First-principles data

1. orthorhombic perovskite lanthanum manganese oxide: r2SCAN, for the best-conducting or the mean polarisation first plasmon energy E$_p$ (best-conducting or mean polarisation) 1.87 eV
2. Ba2HgIn [Fm-3m]: GGA-PBEsol DOS near E$_F$ (about ±0.2 eV) 0.735 states/eV per atom, mean Fermi velocity ⟨v$_F$⟩ 4.947 10⁵ m/s
3. GaIn$_4$AgSe$_8$ [P-42m]: r2SCAN+rVV10 bulk modulus K 34 GPa
4. Al$_2$AsP [P-4m2]: r2SCAN + spin-orbit coupling ratio of a-axis electrical conductivity to relaxation time at 900 K without doping 0.00042 ×10¹⁸ per Ω m s, c-axis electrical conductivity per relaxation time σ/τ of the undoped material at 900 K 0.00053 ×10¹⁸ per Ω m s
5. Z-phase TaCrN, (001) surface: r²SCAN vacuum work function 2.7 eV
6. GaBa$_3$Ge$_3$ [Imm2]: r²SCAN reflectivity (450 nm) 44 %, reflectivity (550 nm) 41 %, reflectivity (633 nm) 37 %, reflectivity (650 nm) 37 %
7. Ba12SrCa6 [R-3]: r²SCAN V/N 60 Å^3/atom
8. Mo$_4$Ta$_5$ [P-3m1]: r²SCAN DOS at the Fermi level (SOC included) 0.77 per eV per atom
9. Mg3RuPd2Sn3 [P-62m]: r²SCAN Sn 5p orbital occupancy per atom 3.1, centroid of the occupied Sn 5p PDOS (E$_F$ = 0) -3.39 eV
10. MnZnSi$_2$O$_6$ [C2/c]: r2SCAN+U maximum phonon frequency 1110 cm⁻¹, zone-center wavenumber ν$_{LO}$ of the highest longitudinal mode 1110 cm⁻¹, phonon band center 459 cm⁻¹, Debye temperature from the mean lattice vibrational frequency 881 K, maximum phonon gap 69 cm⁻¹, ZPE 85.4 meV per atom
11. Pr2O2IBr [P4mm]: r2SCAN+rVV10 shifted to the HSE06 gap ordinary index n$_o$ at 589 nm (E ⊥ c) 2.18, RI at 589 nm (along c) 2.09
12. VPu$_2$K$_2$S$_6$ [C2/m]: r2SCAN+rVV10 unsigned on-site spin magnetic moment (Pu, w/ SOC) 4.09 Bohr magnetons, unsigned on-site spin magnetic moment (V, w/ SOC) 2.03 Bohr magnetons, total spin magnetic moment with spin-orbit coupling 10.72 μB per formula unit